Calculated properties

Calculations on a (0001)-oriented surface of Nb<sub>2</sub>CSe<sub>2</sub> [P-3m1] with vdW-DF-cx yield an E<sub>vac</sub> − E<sub>F</sub> of 5.18 eV.
Calculations on V2B2O5 [Pna21] with r2SCAN+U yield a net magnetization of 0.00 μB/atom.
With DFT (r2SCAN), we obtain for antiperovskite Mn<sub>3</sub>PdN [Pm-3m] a Raman efficiency (strongest line) of 0 ×10⁻⁹ per cm per sr and a Raman scattering efficiency dS/dΩ summed over all modes of 0 ×10⁻⁹ per cm per sr.
Calculations on ScCo4Sb2 [P42/mnm] with r2SCAN + SOC yield an orbital moment of Co for c-axis magnetisation of 0.086 Bohr magnetons and an orbital magnetic moment of cobalt with spins along the a axis of 0.070 Bohr magnetons.
With DFT (r2SCAN), we obtain for VFeNiPt [I-4m2] a free-carrier plasma energy without interband screening of 4.00 eV, a smallest principal Drude plasma energy ħω_p of 3.74 eV, a lowest volume plasmon energy E<sub>p</sub> of 11.65 eV, a fraction of incident sunlight absorbed by an opaque specimen of 38 %, a luminous transmittance T<sub>lum</sub> for a 10 nm thin film of 12 % and a bandwidth of hyperbolic dispersion of 0.00 eV.
With DFT (r2SCAN), we obtain for NaGdPd2F8 [I422] an EFG tensor eigenvalue V<sub>zz</sub> for Na of 0.52 ×10²¹ V/m², an EFG asymmetry parameter η at the Na site of 0.00, a modulus of the sodium nuclear quadrupole coupling e²Qq/h of 1.30 MHz, a maximum sodium nuclear quadrupole resonance (NQR) frequency of 0.651 MHz, an EFG tensor eigenvalue V<sub>zz</sub> for Gd of 12.5 ×10²¹ V/m² and an EFG asymmetry parameter η at the Gd site of 0.00.
With r2SCAN+rVV10, we obtain for Ti<sub>3</sub>GeO [Pm-3m] (with the lattice vectors of Ti<sub>3</sub>PbO) a net magnetization of 0.77 μB/atom.
With r2SCAN+U, we obtain for Cs<sub>2</sub>TlNiO<sub>3</sub> [P-1] a maximum on-site magnetic moment of 1.81 Bohr magnetons, a J<sub>s</sub> of 0.00 T and an E(lowest non-FM order) − E(FM) of -10 meV per magnetic atom.
Calculations on a neutral Al vacancy in B82-Zr2Al [P63/mmc] (Al-rich) with DFT (r2SCAN) yield an E<sub>f</sub> (unrelaxed) of 3.58 eV and a change in total magnetic moment of 0.0 Bohr magnetons.
With DFT (r2SCAN), we obtain for Sc<sub>2</sub>HfZn<sub>6</sub> [P6/mmm] a modulus of rigidity (G) of 66.8 GPa, a modulus of elasticity of 163 GPa, a ν of 0.22, a crystal density of 7.23 g cm⁻³, a B of 95.9 GPa and an A<sub>U</sub> of 0.24.
With DFT (r2SCAN), we obtain for a random alloy of Zr0.5Ti0.5N [Fm-3m] a mean nearest-neighbor Zr–N bond distance of 2.25 Å and a mean nearest-neighbor Ti–N bond distance of 2.18 Å.
With DFT (PBEsol), we obtain for Mg<sub>2</sub>Hg<sub>3</sub>Te<sub>5</sub> [I-4m2] ((001) biaxial strain, ε = +0.8%) (remark: doubtful: the gap is so narrow that the bands may be inverted) a m<sub>e</sub>* of 0.03 mₑ.
With GLLB-SC, we obtain for Rb<sub>2</sub>ZnSnTe<sub>4</sub> [I-42m] ([001] axis strained by -1.5%, remaining dimensions unchanged) a theoretical min. direct gap of 1.979 eV.
Calculations on R-3c AlF3(10-14) on Pnma ScAlO3(100) with r2SCAN+rVV10 with HSE06 band edges yield a valence band discontinuity ΔE<sub>v</sub> (positive if higher in AlF<sub>3</sub>) of -3.63 eV and a conduction band discontinuity ΔE<sub>c</sub> (positive if higher in AlF<sub>3</sub>) of 0.581 eV.
With hybrid DFT (HSE06), we obtain for KTl2PaS4 [P2/m] a theoretical lowest direct bandgap of 2.04 eV, a theoretical band gap with SOC of 1.36 eV and a theoretical lowest direct energy gap with spin–orbit effects of 1.74 eV.
Calculations on K2NiF4-type Sr<sub>2</sub>FeO<sub>4</sub> (+−+− spin arrangement) with DFT (PBEsol) yield a mean nearest-neighbor separation of 2.071 Å.
With hybrid DFT (HSE06), we obtain for C on Sb's site in Ga2AlSb3 [I-4m2] (site 4f at 0 0.5 0.58) a charge-state transition level (0/−1) referenced to the VBM of 0.02 eV and a charge-state transition level (0/−1) under the CBM of 1.16 eV.
With PBEsol+DMFT, we obtain for Ag<sub>Ti</sub> in CsCl-type TiCo (Ag doping level: 12.5%) a largest paramagnetic-state d-shell local moment at long times of 0.365 Bohr magnetons and a largest instantaneous d-shell magnetic moment of 1.626 Bohr magnetons.
With DFT (r2SCAN), we obtain for K<sub>2</sub>Sr<sub>2</sub>NpO<sub>6</sub> [C2/m] an absolute value of the spin moment μ<sub>S</sub> at the Np site (SOC included) of 0.95 Bohr magnetons and a total spin magnetic moment with spin-orbit coupling of 0.95 μB per formula unit.
Calculations on Pd6GeBi2 [Immm] with DFT (r2SCAN) yield a free-carrier plasma energy without interband screening of 4.88 eV, a smallest principal Drude plasma energy ħω_p of 3.71 eV, a plasmonic figure of merit −ε′/ε″ at 633 nm of 0.46, a fraction of incident sunlight absorbed by an opaque specimen of 36 %, a luminous transmittance T<sub>lum</sub> for a 10 nm thin film of 29 % and a bandwidth of hyperbolic dispersion of 0.00 eV.
Calculations on NbMoSe<sub>4</sub> [P-6m2] with rev-vdW-DF2 yield a net magnetization of 0.00 μB/atom.
With vdW-DF3-opt2, we obtain for CsK<sub>2</sub>PO<sub>4</sub> [I-42m] (at a pressure of 5 GPa) a cell volume per atom of 16.8 Å³ per atom.
With SG4, we obtain for TiTaSi2 [P2/m] an E<sub>form</sub> of -0.33 eV per atom.
Calculations on Na<sub>3</sub>TiF<sub>8</sub> [Cmcm] with r2SCAN shifted to the HSE06 gap yield a refractive index along the a axis at 589 nm of 1.44, a refractive index along the b axis at 589 nm of 1.59 and a refractive index along the c axis at 589 nm of 1.43.